Calculated properties

PtScGe2As5 (space group P-1) / r²SCAN+rVV10 / E_f: -0.53 eV atom⁻¹
NaSnBr3 (sodium tin tribromide) (space group Cmc2_1), (010) biaxial strain, ε = +0.5% / r²SCAN+rVV10 / lattice constant a: 4.279 angstrom / unit cell dimension b: 20.34 angstrom / lattice parameter c: 7.294 angstrom / crystallographic density Dx: 3.990 g cm⁻³ / mean nearest-neighbor separation: 2.856 angstrom / smallest first-neighbour distance of tin: 2.713 angstrom
Ga2Sr3O6 (space group I4/mmm) / LDA / lowest ω_opt(Γ) (< 0 if imaginary): 86.59 cm⁻¹ / mean electronic dielectric constant ε∞: 4.152 / directionally averaged long-wavelength refractive index: 2.038 / signed birefringence (nε − nω): -0.082
TiBeLa3S7 (space group P6_3) / r2SCAN / number of electrons in occupied 5d states per La atom: 1.7 / number of electrons in occupied 4f states per La atom: 0.2 / normalized first moment of the occupied La 4f projected density of states about the VBM: -2.54 eV / number of electrons in occupied 3d states per Ti atom: 2.7 / normalized first moment of the occupied Ti 3d projected density of states about the VBM: -3.24 eV / number of electrons in occupied 3p states per S atom: 4.6
W2Ba3O9 (space group R-3c), point defect V_{W} / r²SCAN with HSE06 band edges / transition level ε(+4/+3) measured down from the CBM: 4.54 eV / transition level ε(+3/+2) measured down from the CBM: 4.15 eV / transition level ε(+2/+1) measured from the VBM: 1.31 eV / transition level ε(+2/+1) measured down from the CBM: 3.70 eV
Ga4Ir3Sr (space group P4/mmm) / r2SCAN / Drude plasma energy ħΩ_p: 4.39 eV / rms electron group velocity at EF: 5.38 ×10⁵ m/s / ρ·λ: 14.8 ×10⁻¹⁶ Ω m² / smallest principal plasma frequency: 4.20 eV / maximum plasma energy ħω_p: 4.49 eV / ρλ product along the best axis: 13.8 ×10⁻¹⁶ Ω m²
rutile zinc(II) fluoride / r2SCAN / G: 37.6 GPa / elastic modulus: 102 GPa / lateral contraction ratio ν: 0.36 / crystallographic density Dx: 4.96 g cm⁻³ / bulk modulus (K): 115 GPa / universal anisotropy: 2.0 [lab value: shear modulus 39.4 GPa, Poisson's ratio 0.334 (rutile, 296 K, Hill average from single-crystal elastic constants, ultrasonic pulse), density 5 g/cm³ (298 K), bulk modulus 105 GPa]
Ag3Pd2Ba (space group P6/mmm) / r2SCAN / L*: 75 / a* coordinate in CIELAB color space: 1 / b* value: 7 / CIELAB chroma C*: 7
Be2CuF6 (space group C2/c) / r²SCAN+U / calculated smallest valence-to-conduction band separation at the same k-point: 3.26 eV
Li2IBr·2H2O (space group Pmm2) / r²SCAN+rVV10 / electron effective mass along [001]: 0.34 m0 / b-axis electron effective mass: 0.37 m0 / electron effective mass along [100]: 0.49 m0
AlGaIn2Te4 (space group C2) / HSE06 + spin-orbit coupling / intrinsic electrical conductivity divided by the relaxation time at 600 K: 0.017 ×10¹⁸ per Ω m s / intrinsic electrical conductivity divided by the relaxation time at 900 K: 0.31 ×10¹⁸ per Ω m s
Cr3TlS5 (space group C2/m) / r2SCAN (remark: without LO-TO splitting) / maximum zone-center phonon frequency (no LO-TO splitting): 377 cm⁻¹